* CH4As2O (P-421m), at 3 GPa: r2SCAN+D3(BJ) volume 12.8 Å³/atom
* Cu(111)/PdS(110) interface: r2SCAN+rVV10 shortest distance across 2.19 Å, interface dipole -0.827 eV
* Ta₃VCr₈ (P4̄m2): DFT-r2SCAN lowest optical phonon at the zone centre (negative if imaginary) 110.7 cm⁻¹
* ZnC2O4 (P21/c), electrons: HSE06 with spin–orbit coupling Seebeck coefficient at 600 K (doping 1e+18 per cm³) -813 μV/K, Seebeck coefficient at 600 K (doping 1e+19 per cm³) -615 μV/K, Seebeck coefficient at 600 K (doping 1e+20 per cm³) -416 μV/K, Seebeck coefficient at 600 K (doping 1e+21 per cm³) -220 μV/K
* Sc2IrO6 (P42/mnm): DFT-r2SCAN mean phonon frequency 372 cm-1, Debye temperature of the mean phonon frequency 713 K, widest phonon gap 0 cm-1, zero point energy 69.2 meV/atom, isochoric specific heat at 298 K 0.448 J/(g K)
* ErTi₂Ga₄ (I4/mmm): DFT-r2SCAN Curie Weiss temperature without 4f moments 263 K
* Hf₂ZnIn (110) surface (P4/mmm), 10.7 Å thick film: DFT (LDA) work function 4.23 eV
* TlSrMnBr₆ (P3̄): r2SCAN+U+rVV10 energy above hull 85 meV/atom, density 4.65 g/cm³, formation energy with spin-orbit coupling -1.367 eV/atom
* La₆GeAs₃P₂ (C2/m): r2SCAN+rVV10 band centre from the Fermi level (filled shells, Ge 4p) -0.69 eV, electrons per atom (filled shells, As 4s) 1.6, band centre from the Fermi level (filled shells, As 4s) -9.50 eV, electrons per atom (filled shells, As 4p) 3.9, band centre from the Fermi level (filled shells, As 4p) -1.51 eV, electrons per atom (filled shells, P 3p) 4.0
* SrLaMg₁₀ (Pmmm): DFT-r2SCAN states at the Fermi level per eV per atom of its element (Sr 4d) 0.91, states at the Fermi level per eV per atom of its element (La 5d) 1.59, states at the Fermi level per eV per atom of its element (La 4f) 0.097
* Li₂HfBr₆ (P3̄1m): r2SCAN+rVV10 calculated band gap 3.58 eV
* Ba₂Ag₂F₇ (C2/m): r2SCAN with spin–orbit coupling orbital moments (spins along [−0.57 0 1], Ag) 0.035 μB, orbital moments (spins along b, Ag) 0.045 μB
* K₇N₁₂Cl (R3̄): DFT-HSE06 calculated least direct gap 1.08 eV
* HoPtSi (Pnma): DFT-r2SCAN states at the Fermi level 0.40 per eV per atom
* dolomite-type SrSn(BO₃)₂, valence-band holes: HSE06 with spin–orbit coupling Seebeck coefficient at 900 K (doping 1e+18 per cm³) 866 μV/K, Seebeck coefficient at 900 K (doping 1e+19 per cm³) 667 μV/K, Seebeck coefficient at 900 K (doping 1e+20 per cm³) 469 μV/K, Seebeck coefficient at 900 K (doping 1e+21 per cm³) 272 μV/K
* SbSe (P3̄m1): r2SCAN+rVV10 reflectance (450 nm) 62 %, reflectance (550 nm) 60 %, reflectance (633 nm) 56 %, reflectance (650 nm) 56 %